DFT results

Crystal  Space group  Theory  Reflectance (450 nm) [%]  Reflectance (550 nm) [%]  Reflectance (633 nm) [%]  Reflectance (650 nm) [%]
Sc2MgIr  P4/mmm, No. 123  r²SCAN  39  50  52  54
Bi2PdO4  I4cm, No. 108  r²SCAN  21  23  22  22
Ba3Ca2Mg2Au4  P-3m1, No. 164  r²SCAN  71  70  72  71
Ni12SiB5  Immm  r²SCAN  54  58  61  61
TaMn2Ga5  I4/mmm, No. 139  r²SCAN  52  53  58  58
Mg2Pt2Zn  Immm, No. 71  r²SCAN  47  45  47  49
TiTaIn2  P4/mmm, No. 123  r²SCAN  46  48  50  51
TaMo3B2C2  Amm2, No. 38  r²SCAN  57  57  56  56
KGaSnTe3  Cmcm, No. 63  r²SCAN+rVV10  38  36  35  35
Pt4AlSi3  Pm, No. 6  r²SCAN  47  44  44  44
Mg2Pt8As  P4/mmm, No. 123  r²SCAN  64  65  68  69
Ba12In3O4  Im-3, No. 204  r²SCAN+rVV10  39  39  37  38